DFT results

DFT-r2SCAN gives the Mössbauer hyperfine parameters of 119Sn in Sn2Al2Ca2O9 [Pbcn] a Sn isomer shift relative to CaSnO3 or SnO2 of 0.14 mm/s, a QS(Sn) of -0.77 mm/s, a tin electric field gradient (Vzz) of 8.31 ×10²¹ V/m² and a ηQ(Sn) of 0.87.

r²SCAN+U gives CoCuNa2F6 [P21/c] a 300 K effective density of valence-band states NV of 1.1e+20 per cm³, an energy separation to the next valence band of the same spin of 0.00 eV and an energy separation between the spin-up and spin-down valence-band maxima of 0.68 eV.

DFT-r2SCAN gives GaZn2CuTe4 [I-42m] a formation energy per atom of -0.5 eV/atom.

r²SCAN+rVV10 predicts that Mg2HgZn2Se5 [I-4m2] has an ω_max of 349 1/cm, an ωLO,max at Γ of 349 1/cm, a phonon band centre of 159 1/cm, a θD (from mean phonon frequency) of 306 K, a largest phonon DOS gap of 51 1/cm and a zero-point vibrational energy (ZPVE) of 29.6 meV per atom.